GdInTe2 (R-3m) by r2SCAN + spin-orbit coupling -> orbital moment per Gd atom (M ∥ a) 0.025 μ_B
trigonal Sc2HfCo3 (P-3m1) by r2SCAN + spin-orbit coupling -> orbital moment per Hf atom (M ∥ a) -0.012 μ_B
tetragonal Y2Mn3FeGe4 (P-4m2) by r2SCAN + spin-orbit coupling -> mL(Y) with spins along the c direction 0.000 μ_B
orthorhombic V2MoZn (Cmmm) by r2SCAN + spin-orbit coupling -> V orbital magnetic moment (spin quantization axis along b) -0.032 μ_B, orbital moment per V atom (M ∥ a) -0.028 μ_B